Computed values

GdCrB4 [Pbam]; r²SCAN; ρλ product along the least favorable axis: 209 ×10⁻¹⁶ Ω m²
3R-Nb2CS2; r²SCAN+rVV10; ρλ product along the least favorable axis: 84.2 ×10⁻¹⁶ Ω m²
InZn5 [P4/mmm]; r²SCAN; ρλ product along the least favorable axis: 8.43 ×10⁻¹⁶ Ω m²
Fe2AgBa3O9 [P-3m1]; r²SCAN+U; ρλ product along the least favorable axis: 181 ×10⁻¹⁶ Ω m²
ZnPt6La2P [Pmmn]; r²SCAN; ρλ product along the least favorable axis: 22.4 ×10⁻¹⁶ Ω m²
Sn2Pt2Ba [P21/m]; r²SCAN; ρλ product along the least favorable axis: 41.5 ×10⁻¹⁶ Ω m²
Y3AlC3 [Pmma]; r²SCAN+rVV10; ρλ product along the least favorable axis: 45.8 ×10⁻¹⁶ Ω m²
Fe8WNb3 [P3m1]; r²SCAN; ρλ product along the least favorable axis: 23.4 ×10⁻¹⁶ Ω m²; spin polarisation of the current: -8 %